ordered Zn<sub>0.2</sub>Cd<sub>0.8</sub>S<sub>0.8</sub>Se<sub>0.2</sub> (P1, No. 1), -1.5% axial strain in the [010] direction | Stillinger-Weber (force field) | strain energy 1.662 meV/atom | uniaxial stress (+ tensile, − compressive) -1.464 GPa
K<sub>2</sub>Ag<sub>2</sub>Au (Immm, No. 71) | r2SCAN | Ag 4d partial density of states at the Fermi level per eV per Ag atom 0.017 | Au 5d partial density of states at the Fermi level per eV per Au atom 0.034
CrSbO4 (Cmmm), temperature: 300 | Boltzmann equation in the hybrid HSE06 | average phonon broadening relative to mode frequency at room temperature from the BTE with the HSE06 hybrid functional 0.58 % | proportion of lattice thermal conductivity due to interband phonon tunnelling at room temperature (Boltzmann transport, HSE06) 0.29 %
anti-ThCr2Si2-type Gd<sub>2</sub>BiO<sub>2</sub> (001)/rhombohedral Zr<sub>3</sub>O (10-11) junction | r²SCAN+rVV10 | work of separation W<sub>sep</sub> 2.76 J m⁻² | shortest nearest-neighbor distance across the interface 2.92 angstrom | Φ(Gd<sub>2</sub>BiO<sub>2</sub>) − Φ(Zr<sub>3</sub>O) 1.78 eV
TiCoPtCu (Pmmm, No. 47) | r²SCAN with spin–orbit coupling | orbital magnetic moment of titanium with spins along the a axis -0.001 Bohr magnetons
Ga<sub>0.9375</sub>Al<sub>0.0625</sub>N/Ga<sub>0.5</sub>Al<sub>0.5</sub>N heterojunction, coherently strained to (0001)-oriented GaN | HSE06 with spin–orbit coupling | conduction band lineup (Ga0.5Al0.5N measured from Ga0.9375Al0.0625N) 0.491 eV | calculated energy gap of Ga0.9375Al0.0625N 3.346 eV | calculated energy gap of Ga0.5Al0.5N 4.121 eV
Sc<sub>7</sub>Ru<sub>2</sub>Te<sub>2</sub> (Imm2, No. 44) | r2SCAN | bulk resistivity times mean free path along the axis where the product is largest 108 ×10⁻¹⁶ Ω m²
cubic strontium metagermanate | rev-vdW-DF2 | formation energy -2.38 eV per atom
ZrTaC (C2/m, No. 12) | r2SCAN | wavelength at the reflectance minimum 420 nm | reflectivity at the dip wavelength 39 %
Rb<sub>2</sub>SbB<sub>3</sub>O<sub>8</sub> (P2<sub>1</sub>/c, No. 14), Ba dopant on a Rb site (BaRb), 4e (0.21, 0.1, 0.42), under optimal growth conditions for forming this defect | r²SCAN with HSE06 band edges | defect formation energy at mid-gap 0.26 eV
cadmium(II) telluride, W dopant on a Cd site (WCd), at the allowed chemical potentials that minimize its formation energy | r²SCAN+rVV10 with HSE06 band edges | defect formation energy ΔH<sub>D</sub>,q (q = +4, E<sub>F</sub> = E<sub>V</sub>) 2.68 eV | defect formation energy ΔH<sub>D</sub>,q (q = +3, E<sub>F</sub> = E<sub>V</sub>) 2.17 eV | defect formation energy ΔH<sub>D</sub>,q (q = +2, E<sub>F</sub> = E<sub>V</sub>) 1.80 eV | defect formation energy ΔH<sub>D</sub>,q (q = +1, E<sub>F</sub> = E<sub>V</sub>) 2.56 eV | defect formation energy ΔH<sub>D</sub>,q (q = 0, E<sub>F</sub> = E<sub>V</sub>) 4.01 eV | defect formation energy ΔH<sub>D</sub>,q (q = -1, E<sub>F</sub> = E<sub>V</sub>) 5.97 eV
F-43m CdS(110) on Pbam Bi2Al4O9(100) | r²SCAN+rVV10 with HSE06 band edges | valence band lineup (CdS measured from Bi<sub>2</sub>Al<sub>4</sub>O<sub>9</sub>) 0.886 eV | conduction band lineup (CdS measured from Bi<sub>2</sub>Al<sub>4</sub>O<sub>9</sub>) -0.864 eV
Hf2Ti3ZnB8 (R-3m) | PBEsol | bulk modulus B 204 GPa
Na<sub>3</sub>Ca<sub>3</sub>AsSb<sub>2</sub> (P-62m, No. 189) | PBEsol | calculated smallest valence-to-conduction band gap at the same k-point 1.141 eV
L12 VPt<sub>3</sub>, +3% axial strain in the [001] direction | MEAM (force field) | lowest Γ-point phonon frequency excluding acoustic modes (imaginary reported as negative) 118.7 cm⁻¹
ZnMnP<sub>2</sub>O<sub>7</sub> (P2<sub>1</sub>/c, No. 14) | r²SCAN+U | absolute value of eQV_zz/h at the manganese nucleus 25.8 MHz | highest Mn NQR frequency 7.07 MHz